Calculated properties

* Sr2ZrO3F2 in P4/nmm, #129: GGA-PBEsol calculated direct band gap 4.100 eV
* scandium gallium chloride ScGaCl6 in C2, #5: HSE06+D3 calculated direct band gap 4.882 eV, median energy of optical transitions 10.26 eV